First-principles data

Task: estimate the r2SCAN meta-GGA result for BiGa2RuO8 (Cmmm).
Answer: square root of the a-axis mean-square displacement of Bi at 298 K 0.054 angstrom, square root of the b-axis mean-square displacement of Bi at 298 K 0.071 angstrom, u_rms of Bi along c at 298 K 0.049 angstrom, square root of the a-axis mean-square displacement of Ga at 298 K 0.073 angstrom, square root of the b-axis mean-square displacement of Ga at 298 K 0.061 angstrom and u_rms of Ga along c at 298 K 0.061 angstrom

Q: What does r²SCAN+U give for CrGaO₆Te (P4₂nm)?
A: The u_rms of Ga along c at 298 K is 0.051 angstrom, the r.m.s. amplitude of thermal vibration of Ga transverse to the c-axis at T = 298 K is 0.061 angstrom, the u_rms of Cr along c at 298 K is 0.047 angstrom, the r.m.s. amplitude of thermal vibration of Cr transverse to the c-axis at T = 298 K is 0.054 angstrom, the u_rms of Te along c at 298 K is 0.042 angstrom and the r.m.s. amplitude of thermal vibration of Te transverse to the c-axis at T = 298 K is 0.048 angstrom.

Q: What does r2SCAN meta-GGA give for Ca(OH)Cl (P63mc)?
A: The u_rms of Cl along c at 298 K is 0.112 angstrom and the r.m.s. amplitude of thermal vibration of Cl transverse to the c-axis at T = 298 K is 0.121 angstrom.

Q: What does r2SCAN meta-GGA give for AuClO (R3̄)?
A: The u_rms of Au along c at 298 K is 0.090 angstrom, the r.m.s. amplitude of thermal vibration of Au transverse to the c-axis at T = 298 K is 0.090 angstrom, the u_rms of O along c at 298 K is 0.102 angstrom, the r.m.s. amplitude of thermal vibration of O transverse to the c-axis at T = 298 K is 0.099 angstrom, the u_rms of Cl along c at 298 K is 0.125 angstrom and the r.m.s. amplitude of thermal vibration of Cl transverse to the c-axis at T = 298 K is 0.157 angstrom.